Computed values

Task: estimate the r²SCAN+U result for Ca4FeO5 in C2/m.
Answer: maximum integrated spin magnetization within an atomic sphere 3.48 μ_B

Task: estimate the r²SCAN result for BaCuF5 in C2/m.
Answer: maximum integrated spin magnetization within an atomic sphere 1.15 μ_B

Q: What does r²SCAN give for Np₂H₂SeS in P-3m1?
A: The maximum integrated spin magnetization within an atomic sphere is 3.28 μ_B.

Q: What does r²SCAN give for WMnPt₁₄ intermetallic in P4/mmm?
A: The maximum integrated spin magnetization within an atomic sphere is 4.07 μ_B.

Task: estimate the r²SCAN+U+rVV10 result for Ca₂YbCu₂O₄Br₂ in I4/mmm.
Answer: maximum integrated spin magnetization within an atomic sphere 0.61 μ_B

Task: estimate the r²SCAN result for Ba₄La₂RuSbO₁₂ in C2/m.
Answer: maximum integrated spin magnetization within an atomic sphere 1.62 μ_B

Q: What does r²SCAN give for VAs in Cmcm?
A: The maximum integrated spin magnetization within an atomic sphere is 1.56 μ_B and the energy of the lowest competing magnetic order relative to the lowest altermagnetic order is -221 meV per magnetic atom.

Q: What does r²SCAN give for FeNi₂Cu intermetallic in R-3m?
A: The maximum integrated spin magnetization within an atomic sphere is 2.92 μ_B.

Q: What does r²SCAN+U give for scandium indium vanadium oxide (ScIn₂VO₆) in R3?
A: The maximum integrated spin magnetization within an atomic sphere is 1.55 μ_B.

Task: estimate the r²SCAN+U result for Cr₃(PO₄)₂ in P2₁/c.
Answer: maximum integrated spin magnetization within an atomic sphere 3.16 μ_B and energy of the lowest competing magnetic order relative to the lowest altermagnetic order -5.5 meV per magnetic atom

Task: estimate the r²SCAN result for GdScGeH in I4/mmm.
Answer: maximum integrated spin magnetization within an atomic sphere 6.93 μ_B

Q: What does r²SCAN give for vanadium zinc germanide (V₁₂Zn₃Ge) in Pmmm?
A: The maximum integrated spin magnetization within an atomic sphere is 1.23 μ_B.